Calculated properties

| Formula | Symmetry | Method | Absorption cross section per particle volume (C_abs/V) for a small sphere immersed in water, 400 to 700 nm [μm²/μm³] | Absorption cross section per particle volume (C_abs/V) for a small sphere immersed in water, 700 to 1350 nm [μm²/μm³] |
|---|---|---|---|---|
| Li4Pd3Si | R32 | DFT-r2SCAN | 24 | 6.7 |
| La2Ni4RhSb3 | No. 115 | DFT-r2SCAN | 18 | 6.6 |
| C14 Laves phase KAu2 | No. 194 | DFT-r2SCAN | 23 | 12 |
| TiSe2 (titanium diselenide) | No. 166 | r2SCAN+rVV10 | 16 | 3.5 |